First-principles data

rVV10 run on rhombohedral Bi₂Se₃ [R-3m, No. 166] finished: cell volume (hexagonal axes, 15 atoms) = 449.2 Å³
OFR2 run on LaRu₂Ga₃ [P6/mmm, No. 191] finished: cell volume = 105.1 Å³, number of formula units Z = 1
PBEsol run on Co4HfZrSi3Ge [Amm2] finished: cell volume = 267.9 Å³, number of formula units Z = 2
PBEsol run on FrMnP [P4/nmm] finished: cell volume (Z = 2) = 191.4 Å³
r²SCAN+D3(BJ) run on BiSb₃As₄Se₄ [Cm, No. 8] finished: cell volume = 643.8 Å³, number of atoms in the cell = 24
r²SCAN+rVV10 run on K₃InSb₂ [P2₁/c, No. 14] finished: cell volume = 1665 Å³, number of atoms in the cell = 48
r2SCAN run on CoRhPd₆ [Fm-3m, No. 225] finished: cell volume = 465.0 Å³, number of atoms in the cell = 32
r2SCAN run on BaZn₂SnGe [Imm2, No. 44] finished: cell volume = 238.0 Å³, number of formula units Z = 2